First-principles data

[r2SCAN+rVV10] Mn2Ti3Zr (P4/mmm), Fe(Mn), on 1 of 8 sublattice sites: substitution energy = -0.23 eV
[PBEsol] Ca2Ag6Zn (P-3m1), Ni substituting for Ag, 1 in 18: substitution energy = 0.43 eV
[HSE06] In4Ga4As3Sb5 (P1), Se substituting for As (site 2 of 2), 1 in 6 (remark: doubtful): substitution energy = 0.34 eV
[HSE06] Pt3Mo7W2 (Pm), Ti(Mo) (site 3 of 4), on 1 of 14 sublattice sites: substitution energy = -0.71 eV
[LDA] GeSi5 (Amm2), Sn(Ge), on 1 of 12 sublattice sites (remark: doubtful: it includes the strain energy of another functional's geometry): substitution energy = 0.46 eV
[PET-OMat-S (machine-learned potential)] Zn2Cu9Ge (P4/mmm), Cd(Zn), on 1 of 8 sublattice sites: substitution energy = 0.65 eV
[PBEsol] BiBaO3 (P-1), Sb(Bi) (site 2 of 2), on 1 of 6 sublattice sites (remark: doubtful): substitution energy = -2.08 eV
[r2SCAN] CdAg2GeS4 (Pmn2_1), Ga(Ag), on 1 of 8 sublattice sites: substitution energy = 0.64 eV
[PBEsol] Al3GaSb4 (Cc), Mg(Al) (site 1 of 3), on 1 of 12 sublattice sites: substitution energy = 0.33 eV
[PBEsol] Ag2TeS (P1), Pt(Ag) (site 3 of 4), on 1 of 16 sublattice sites: substitution energy = -0.07 eV
[AM05] Cu3PSSe3 (Cm), Bi(Se) (site 1 of 2), on 1 of 12 sublattice sites (remark: doubtful: it includes the strain energy of another functional's geometry): substitution energy = 1.39 eV
[MACE-MPA-0 (machine-learned potential)] chalcopyrite AgAlSe2 (I-42d), Li substituting for Ag, 1 in 8: substitution energy = -1.85 eV
[PET-MAD-S 1.6 (machine-learned potential)] SnHgCuAgS4 (I-4), In(Sn), on 1 of 4 sublattice sites: substitution energy = -0.46 eV
[PET-MAD-S 1.6 (machine-learned potential)] Sc8As4S3 (C2/m), W(Sc) (next to 2 As and 3 S), on 1 of 16 sublattice sites: substitution energy = 4.60 eV
[LDA] hexagonal Mg3BN3, Pt(Mg) (3-fold site), on 1 of 24 sublattice sites (remark: doubtful: it includes the strain energy of another functional's geometry): substitution energy = 3.99 eV
[r2SCAN] NbHf2CN2 (I4mm), Zr(Hf) (next to 4 C and 2 N), on 1 of 10 sublattice sites: substitution energy = 0.09 eV
[r2SCAN+D3(BJ)] Sr2Zn2Sb2O (P63/mmc), B substituting for Zn, 1 in 12 (remark: doubtful: it includes the strain energy of another functional's geometry): substitution energy = 2.07 eV
[HSE06] Pt7In (Fm-3m), Sn substituting for In, 1 in 4 (remark: doubtful): substitution energy = 0.06 eV
[MACE-MPA-0 (machine-learned potential)] G-phase Al16Co7Ti6, Mn(Co) (site 1 of 2), on 1 of 7 sublattice sites: substitution energy = 1.31 eV
[SevenNet-0 (machine-learned potential)] CuRh2Zr (Fm-3m), Li(Cu), on 1 of 8 sublattice sites: substitution energy = -0.41 eV
[r2SCAN] cinnabar CdTe (P3_121), Ca(Cd), on 1 of 12 sublattice sites: substitution energy = -2.32 eV
[HSE06] hP12-WB2 (P6_3/mmc), Sn(W), on 1 of 16 sublattice sites: substitution energy = 5.68 eV
[PET-OMAD-S (machine-learned potential)] Zn4Cu3Ag (P4/mmm), Ga(Cu) (site 3 of 3), on 1 of 12 sublattice sites: substitution energy = 0.22 eV
[r2SCAN] RuTaB (Pmma), Nb(Ta) (11-fold site), on 1 of 12 sublattice sites (remark: doubtful: the cells may differ in a second way, such as a distortion that only some of them made, so their differences needn't come from the stated change): substitution energy = 0.06 eV
[HSE06] Ga4CuPt3Y2 (C222), Lu(Y), on 1 of 6 sublattice sites: substitution energy = 0.26 eV
[r2SCAN+D3(BJ)] Sn3GeSSe7 (P3m1), Bi(Se) (site 6 of 7), on 1 of 21 sublattice sites (remark: doubtful): substitution energy = 1.70 eV
[LDA] V2InYO8 (I-4m2), Ti(V) (site 2 of 2), on 1 of 8 sublattice sites (remark: doubtful: it includes the strain energy of another functional's geometry): substitution energy = 1.25 eV
[BEEF-vdW] Bi2Ba5P (P-1), Se(P), on 1 of 4 sublattice sites (remark: doubtful: it includes the strain energy of another functional's geometry): substitution energy = -1.37 eV
[PBEsol] MoIrSi (Pnma), Ga substituting for Si, 1 in 8: substitution energy = 1.48 eV
[HSE06] TaRhAl2 (P4/mmm), W substituting for Ta, 1 in 8: substitution energy = 1.02 eV
[HSE06] TaSiC2 (Cm), Ge(Si) (site 1 of 2), on 1 of 12 sublattice sites: substitution energy = 1.45 eV
[WC] Zn5Sr (P6/mmm), Pd(Zn) (6-fold site), on 1 of 30 sublattice sites (remark: doubtful: it includes the strain energy of another functional's geometry): substitution energy = -0.79 eV